{"compound": "trigonal Pd2Cd3", "space_group": "P-3m1", "method": "HSE06", "lowest ω_opt(Γ) (< 0 if imaginary) [1/cm]": 80.90}